Calculated properties

Within MACE-MPA-0 (machine-learned potential), tetragonal Ti₄IrCu₃ in P4mm is found to have a conventional cell volume (8 atoms) of 117.3 Å³ and a volume per atom of 14.67 Å³. Within r2SCAN meta-GGA, orthorhombic CsAuO₂ in Cmcm is found to have a unit-cell volume of 394.9 Å³, a number of atoms in the cell of 16 and a volume per atom of 24.68 Å³. orthorhombic CsTa₂WTe₂S₄ in Amm2 was studied in r2SCAN meta-GGA, where its cell volume equals 558.6 Å³ and its number of formula units Z equals 2. Within PET-OMat-S (machine-learned potential), hexagonal MoFeGe in P-62m (remark: not the ground state) is found to have a unit-cell volume (9 atoms) of 123.1 Å³. monoclinic HfTi₃O₈ in Cm was studied in DFT (PBE), where its volume of the conventional unit cell equals 308.8 Å³, its number of formula units Z equals 2 and its volume per atom equals 12.87 Å³. monoclinic Ge₂Bi₂SeTe₄ in Cm was studied in DFT (PBE), where its unit cell volume (Z = 2) equals 606.3 Å³ and its volume per atom equals 33.68 Å³. NiAl2 in Fm-3m was studied in HSE06 hybrid DFT, where its unit cell volume (Z = 4) equals 179.4 Å³. Within DFT (PBEsol), rhombohedral ZnNi₃TiSiO₈ in R3m is found to have a volume of the unit cell (hexagonal axes, Z = 3) of 410.9 Å³. Within r2SCAN+rVV10, monoclinic Ag₂In₂SeS₃ in C2 is found to have a unit cell volume of 400.0 Å³ and a number of formula units Z of 2. trigonal CsKNaP in P-3m1 was studied in DFT (PBEsol) (remark: doubtful: it relaxed to a cell whose proportions differ from the given one's by over 8%), where its volume of the unit cell (Z = 2) equals 271.1 Å³ and its volume per atom equals 33.88 Å³. Within MACE-MPA-0 (machine-learned potential), orthorhombic Nb₃RuCN₂ in Immm is found to have a cell volume V of 164.8 Å³ and a number of formula units Z of 2. trigonal HfZrZn₂Ga₂ in P-3m1 was studied in r2SCAN meta-GGA, where its unit cell volume equals 100.9 Å³ and its number of formula units Z equals 1. tetragonal ordered Hf₀.₅Ti₀.₅O₂ in P-4m2 was studied in DFT (PBE), where its unit cell volume equals 63.87 Å³ and its number of atoms in the cell equals 6. tetragonal Au₂InAg₂Sb in P-4m2 was studied in r2SCAN meta-GGA, where its conventional cell volume equals 134.7 Å³, its number of atoms in the cell equals 6 and its volume per atom equals 22.45 Å³. Within r2SCAN meta-GGA, cubic ordered RbMg₀.₅Cd₀.₅F₃ in Fm-3m is found to have a unit cell volume (40 atoms) of 603.0 Å³. Within r2SCAN meta-GGA, NaCl-type barium selenide is found to have a unit-cell volume of 293.4 Å³ and a number of atoms in the cell of 8. trigonal SrIn₂ZrN₄ in P3₁21 was studied in r2SCAN meta-GGA, where its unit cell volume equals 395.3 Å³ and its number of atoms in the cell equals 24. Within PET-OMat-S (machine-learned potential), InGaO3 in Cm is found to have a unit cell volume of 255.0 Å³, a number of atoms in the cell of 20 and a volume per atom of 12.75 Å³. trigonal W₃IrPtAl₃ in P3 was studied in HSE06 hybrid DFT, where its cell volume equals 363.8 Å³ and its number of formula units Z equals 3. Within PET-MAD-S 1.6 (machine-learned potential), D023-ZrGa₃ is found to have a unit cell volume of 273.4 Å³ and a number of atoms in the cell of 16. Within r2SCAN meta-GGA, monoclinic Ba₃La₃AlGa₂Si₃ in C2 is found to have a unit cell volume (24 atoms) of 732.4 Å³ and a volume per atom of 30.52 Å³. cubic Y₆Ag₁₆Al₇ in Fm-3m was studied in r2SCAN meta-GGA, where its unit-cell volume equals 2236 Å³ and its number of atoms in the cell equals 116. Within r2SCAN meta-GGA, orthorhombic NaBeCrS₃ in Cmcm is found to have a conventional cell volume (24 atoms) of 419.3 Å³. Within PET-OMAD-S (machine-learned potential), hexagonal AlP₂ in P6/mmm is found to have a cell volume V (Z = 1) of 46.36 Å³ and a volume per atom of 15.45 Å³.